First-principles data

1. Li$_8$Bi$_2$PdO$_{10}$ in C2/m, (010) surface, Li$_8$Bi$_2$PdO$_{10}$ termination above Li$_8$Bi$_2$PdO$_{10}$, from the bulk band edges: DFT-HSE06 surface ionization energy 6.19 eV
2. half-Heusler TiCoSb, (100) surface, half a layer of Co termination above TiSb, from the bulk band edges: DFT-HSE06 surface ionization energy 4.37 eV
3. SrSnGeO$_5$ in C2/c, (130) surface, 2 O termination above O, from the bulk band edges: DFT-r2SCAN surface ionization energy 7.43 eV
4. cavoite (CaV$_3$O$_7$), (110) surface, O termination above V, from the bulk band edges: r2SCAN+U surface ionization energy 5.83 eV
5. AgAl5S8 in F-43m, (100) surface, ending in half a plane of Ag over 2 S, from the bulk band edges: DFT-r2SCAN surface ionization energy 5.53 eV
6. Mg$_2$CdSe$_3$ in Cc, (010) surface, MgCdSe$_2$ termination above Mg$_2$Se$_2$, from the bulk band edges: r2SCAN+rVV10 surface ionization energy 6.50 eV
7. Ge$_3$F$_8$ in P2$_1$/c, (010) surface, 2 F termination above GeF, from the bulk band edges: r2SCAN+rVV10 surface ionization energy 8.46 eV
8. HgZn$_2$S$_2$Te in Imm2, (100) surface, 6.0-Å-thick slab: DFT-PBEsol surface ionization energy 5.49 eV